Calculated properties

## GaI (space group C2/m, No. 12)
r2SCAN+D3(BJ) results
volume of the unit cell (8 atoms): 298.8 Å³
volume per atom: 37.35 Å³

## Y3Pd6Zn2 (space group Im-3m, No. 229)
r2SCAN meta-GGA results
conventional cell volume (Z = 4): 836.4 Å³

## Sn4As (space group I4/mmm, No. 139)
DFT (PBE) results
volume of the unit cell: 263.3 Å³
number of formula units Z: 2
volume per atom: 26.33 Å³

## La2ThPuSe4 (space group P2/m, No. 10)
r2SCAN+rVV10 results
volume of the unit cell (Z = 1): 214.8 Å³
volume per atom: 26.85 Å³

## zinc-blende AlAs (space group F-43m)
PET-OMAD-S+D3(BJ) (machine-learned potential) results
unit-cell volume (Z = 4): 178.0 Å³
volume per atom: 22.25 Å³

## Fe7Rh2Ga (space group P4/mmm)
r2SCAN meta-GGA results
volume of the conventional unit cell: 124.2 Å³
number of atoms in the cell: 10

## Mg5Cd2O7 (space group R-3m, No. 166)
DFT (PBEsol) results
cell volume (hexagonal axes): 436.5 Å³
number of atoms in the cell: 42

## PbHfO4 (space group I41/a)
r2SCAN+rVV10 results
cell volume: 285.6 Å³
number of formula units Z: 4
volume per atom: 11.90 Å³

## PmScSiO5 (space group P-1, No. 2)
r2SCAN meta-GGA results
unit cell volume: 393.9 Å³
number of formula units Z: 4
volume per atom: 12.31 Å³

## Ti2P (space group P-62m, No. 189)
r2SCAN meta-GGA results
unit cell volume (Z = 3): 132.2 Å³
volume per atom: 14.69 Å³

## CdZn2SSe2 (space group Cm, No. 8)
PET-OMAD-S (machine-learned potential) results
unit cell volume: 275.6 Å³
number of formula units Z: 2

## YNb3O6 (space group P-62m, No. 189)
DFT (PBE) results
unit cell volume: 129.6 Å³
number of formula units Z: 1

## AuAgNi2In2 (space group P-6m2, No. 187)
PET-OMat-S (machine-learned potential) results
unit-cell volume: 102.2 Å³
number of atoms in the cell: 6

## LuAg2 (space group I4/mmm, No. 139)
optB88-vdW results
unit cell volume (Z = 2): 122.2 Å³

## In2GaAlSb4 (space group P3m1, No. 156)
DFT (PBEsol) results
unit-cell volume: 253.4 Å³
number of formula units Z: 1

## MnFeCo2Ni (space group Fmm2, No. 42)
DFT (PBEsol) results
cell volume V: 212.6 Å³
number of atoms in the cell: 20